First-principles data

Q: What does r2SCAN+rVV10 give for Ca1 Mo1 O3 in P2₁/m?
A: The total magnetic moment is 0.00 μB per formula unit.

Task: estimate the PBEsol+SOC result for Cu1 F6 Pd1 Rb2 in Fm3̄m.
Answer: magnetic moment 0.00 μB/formula unit

Q: What does DFT (PBEsol) give for Ti2WCo3AlGe2 in Pm?
A: The total magnetic moment is 0.48 μB per formula unit.

Q: What does r2SCAN meta-GGA give for Co6 Hf1 Mn6 in Immm?
A: The magnetic moment per formula unit is 30.32 μB.

Q: What does r2SCAN meta-GGA give for Fe2Co3Ni2 in C2/m?
A: The total magnetic moment is 12.47 μB per formula unit.

Q: What does r2SCAN meta-GGA give for Ti2Fe2CoRhGa2 in P-4m2?
A: The total spin moment is 0.00 μB per formula unit.

Task: estimate the HSE06 hybrid DFT result for Fe2CoGe in F-43m.
Answer: net moment per formula unit 6.67 μB

Task: estimate the r2SCAN meta-GGA result for La4RuAg in F-43m.
Answer: magnetic moment per formula unit 0.00 μB